Compound, Symmetry, Functional, Result
CdC₁₀N₂H₈Br₂, "Cmmm, No. 65", r2SCAN+rVV10, average QTAIM atomic volume of N 14.0 Å3; average QTAIM atomic volume of H 5.8 Å3; average QTAIM atomic volume of Cd 16.0 Å3; average QTAIM atomic volume of C 11.2 Å3; average QTAIM atomic volume of Br 36.7 Å3
ZrSnGe, Cmcm, r2SCAN, average QTAIM atomic volume of Zr 15.8 Å3; average QTAIM atomic volume of Sn 23.6 Å3; average QTAIM atomic volume of Ge 22.5 Å3